First-principles data

* vertical PbI<sub>2</sub>/arsenene heterostructure of monolayers: r2SCAN+rVV10 with HSE06 band edges (remark: this method failed a lab check: barrier for holes) valence band offset (bottom layer relative to the top layer) 1.111 eV
* BiScNbO<sub>6</sub> in P4<sub>2</sub>nm: HSE06 calculated fundamental gap including spin–orbit effects 0.00 eV
* Rb<sub>2</sub>CuRhCl<sub>6</sub> in Fm-3m: HSE06 calculated band-gap energy 1.5 eV
* Ba(VO)<sub>2</sub>(AsO<sub>4</sub>)<sub>2</sub> in P2<sub>1</sub>/c: r2SCAN+U magnetic moment per atom 0.0 μ_B/atom
* LiCuPdO<sub>4</sub> in Imma: r²SCAN heat of formation -1.0 eV atom⁻¹
* Ca<sub>2</sub>Ta<sub>2</sub>O<sub>7</sub> in P2<sub>1</sub>: HSE06 calculated band-gap energy 4.9 eV
* Al_Si substitutional impurity at the Er<sub>3</sub>Si<sub>5</sub>(0001)∥Si(111) interface, 1.3×10¹⁴ cm⁻²: HSE06 (remark: a coarse k-mesh; an idealized interface; the same calculation in r2SCAN failed its lab check) n-SBH shift relative to the undoped interface 0.27 eV
* AgCu<sub>9</sub> in Cmmm, neutral C<sub>i</sub> center, 50-atom simulation cell, Cu-rich chemical potentials: r2SCAN+SOC (remark: doubtful: it includes the strain energy of another functional's geometry) E<sub>f</sub> 2.2 eV
* Heusler Co<sub>2</sub>VSi(1 0 0) slab, top layer a half layer of Co, then VSi: r²SCAN E<sub>surf</sub> 2.9 J/m2
* AgGa2AsSe2 in I-4m2, As vacancy: DD-RSH-CAM (remark: further charges may be stable) (+/−) thermodynamic transition level above the valence band edge 0.84 eV, (+/−) thermodynamic transition level below the conduction band edge 0.35 eV
* Zr<sub>2</sub>Co<sub>3</sub> in Fdd2: r²SCAN atomic volume 15 Å^3/atom
* TiRuZn<sub>4</sub> in F-43m: r²SCAN hydrostatic pressure coefficient of the energy gap -1.4 meV/GPa, calculated band-gap deformation potential dE_g/d ln V 0.22 eV, calculated a<sub>V</sub> (lowest direct gap) -0.08 eV, bulk modulus 159 GPa
* BiCuS in P1: r2SCAN with spin–orbit coupling (remark: The undoped crystal's own electrons and holes change the coefficient by 10 μV/K or more up to 10²¹ per cm³ at 300 K, up to 10²¹ at 600 K and up to 10²¹ at 900 K, and the second set's often at heavier doping and lower temperature too. Those values, of which some even have their sign reversed, hang on the overlap, and on giving electrons and holes the same relaxation time. r2SCAN can close a real gap. HSE06 gives these bands no gap) intrinsic carrier concentration at 300 K 3.9e+20 per cm³, intrinsic carrier concentration at 600 K 4.6e+20 per cm³, intrinsic carrier concentration at 900 K 5.7e+20 per cm³
* W<sub>3</sub>MoS<sub>8</sub> in Imm2, (010) plane strained biaxially by -3%, remaining dimensions unchanged: rev-vdW-DF2 (remark: doubtful) electron band mass 0.46 m_e
* alpha-Al<sub>2</sub>O<sub>3</sub>, N<sub>O</sub>–Mg<sub>Al</sub> complex: HSE06 association energy for Mg<sub>Al</sub> (q = 0) + N<sub>O</sub> (q = +3) → (Mg<sub>Al</sub>–N<sub>O</sub>) (q = +3) (positive = bound) 2.05 eV, association energy for Mg<sub>Al</sub> (q = -1) + N<sub>O</sub> (q = +3) → (Mg<sub>Al</sub>–N<sub>O</sub>) (q = +2) (positive = bound) 1.73 eV, association energy for Mg<sub>Al</sub> (q = -1) + N<sub>O</sub> (q = +2) → (Mg<sub>Al</sub>–N<sub>O</sub>) (q = +1) (positive = bound) 1.18 eV, association energy for Mg<sub>Al</sub> (q = -1) + N<sub>O</sub> (q = +1) → (Mg<sub>Al</sub>–N<sub>O</sub>) (q = 0) (positive = bound) 0.68 eV, association energy for Mg<sub>Al</sub> (q = -1) + N<sub>O</sub> (q = 0) → (Mg<sub>Al</sub>–N<sub>O</sub>) (q = -1) (positive = bound) 0.02 eV
* PdNi2Sn4 in R-3m, at 16 GPa: HSE06 calculated band-gap energy 0.0 eV